orthorhombic SnCr2Te5 in Cmcm by r²SCAN+rVV10 -> cell volume 855.4 Å³, number of formula units Z 4, volume per atom 26.73 Å³
hexagonal Ir3Ta2Zr3N in P6_3/mcm by DFT-r2SCAN -> cell volume (18 atoms) 294.5 Å³
triclinic RuZn16Si15N32 in P1 by r²SCANh -> cell volume 661.8 Å³, number of formula units Z 1
monoclinic WHfBaN4 in P2_1/m by PET-OMAD-S (machine-learned potential) -> cell volume 231.7 Å³, number of formula units Z 2
MoTcCl7 in P21/c by r²SCAN+U+rVV10 -> cell volume (Z = 4) 863.6 Å³
Na2BaSnS4 in I-42m by r²SCAN+rVV10 -> cell volume 417.8 Å³, number of formula units Z 2
triclinic Zr7GeP16O56 in P-1 by PBE0 -> cell volume (80 atoms) 1154 Å³
hexagonal AlSrGe in P-6m2 by SevenNet-l3i5 (machine-learned potential) -> cell volume 77.25 Å³, number of formula units Z 1, volume per atom 25.75 Å³